DFT results

MnSnVF6 in P-31c; r²SCAN+U; magnetisation μ_0M 0.17 T
CaFe3Al9 in C2/m; r²SCAN; magnetisation μ_0M 0.30 T; spin polarization ratio at the Fermi level -16 %
Ni6Pt5Ga in Immm; r²SCAN; magnetisation μ_0M 0.46 T; spin polarization ratio at the Fermi level -65 %
Ba3V4(PO4)6 in P2_1; r²SCAN+U; magnetisation μ_0M 0.19 T
Ba6IrPt2Au in R3; r²SCAN; magnetisation μ_0M 0.012 T; spin polarization ratio at the Fermi level -33 %
CeTa2VO8 in C2/m; r²SCAN+U; magnetisation μ_0M 0.23 T
Rb2(O2)F2 in P2_1/c; r²SCAN; magnetisation μ_0M 0.17 T
Y7Ir2Bi2 in Imm2; r²SCAN; magnetisation μ_0M 0.070 T; spin polarization ratio at the Fermi level 5 %
K4La3NpSe8 in R-3m; r²SCAN+rVV10; magnetisation μ_0M 0.093 T
NiIr2F9 in P321; r²SCAN; magnetisation μ_0M 0.23 T; spin polarization ratio at the Fermi level -100 %
Y3NiSi3 in C2/m; r²SCAN; magnetisation μ_0M 0.020 T; spin polarization ratio at the Fermi level -22 %
Ni2IrSi in P4/mmm; r²SCAN; magnetisation μ_0M 0.20 T; spin polarization ratio at the Fermi level -2 %
NiPd6Au in P4/mmm; r²SCAN; magnetisation μ_0M 0.28 T; spin polarization ratio at the Fermi level -59 %
ZrTi2Se4 in C2/m; r²SCAN; magnetisation μ_0M 0.14 T; spin polarization ratio at the Fermi level 30 %
Mn2RuPt9 in P4/mmm; r²SCAN; magnetisation μ_0M 0.88 T; spin polarization ratio at the Fermi level 5 %
YScSb in I4/mmm; r²SCAN+rVV10; magnetisation μ_0M 0.21 T; spin polarization ratio at the Fermi level -3 %
La3Ga4AmO12 in Pm; r²SCAN; magnetisation μ_0M 0.30 T
Sc3CoRu2Sn3 in P-62m; r²SCAN; magnetisation μ_0M 0.073 T; spin polarization ratio at the Fermi level 23 %
CaNi9Zn2 in P4/mbm; r²SCAN; magnetisation μ_0M 0.39 T; spin polarization ratio at the Fermi level -45 %
PaUS4 in I4_1/amd; r²SCAN; magnetisation μ_0M 0.25 T; spin polarization ratio at the Fermi level 100 %
LiTl2MoF6 in Fm-3m; r²SCAN+U; magnetisation μ_0M 0.24 T
Zr4PtAu3 in Cm; r²SCAN; magnetisation μ_0M 0.030 T; spin polarization ratio at the Fermi level 10 %
ZrMnFeSi2 in I-4m2; r²SCAN; magnetisation μ_0M 0.78 T; spin polarization ratio at the Fermi level 29 %
monazite CePO4; r²SCAN+U; magnetisation μ_0M 0.15 T
ScFeP in Pnma; r²SCAN; magnetisation μ_0M 0.54 T; spin polarization ratio at the Fermi level -69 %
Sc12AgIn3 in P4/mmm; r²SCAN; magnetisation μ_0M 0.19 T; spin polarization ratio at the Fermi level 63 %
Co5Zn in P-62m; r²SCAN; magnetisation μ_0M 1.53 T; spin polarization ratio at the Fermi level -50 %
CoIr5Ga6 in Cmmm; r²SCAN; magnetisation μ_0M 0.067 T; spin polarization ratio at the Fermi level 29 %
Co25Si9 in P-3; r²SCAN; magnetisation μ_0M 0.94 T; spin polarization ratio at the Fermi level -45 %
MgCrPuO6 in P-31c; r²SCAN+U; magnetisation μ_0M 0.47 T
Fe10AlB3 in Fm-3m; r²SCAN; magnetisation μ_0M 1.81 T; spin polarization ratio at the Fermi level -30 %
YbPt4Hg in F-43m; r²SCAN; magnetisation μ_0M 0.042 T; spin polarization ratio at the Fermi level -63 %